{"compound": "B2 PtTi", "space_group": "Pm-3m", "method": "r2SCAN meta-GGA", "unit cell volume [Å³]": 31.66, "number of formula units Z": 1}
{"compound": "zinc-blende ScN", "method": "MACE-MPA-0 (machine-learned potential)", "unit cell volume (Z = 4) [Å³]": 117.8}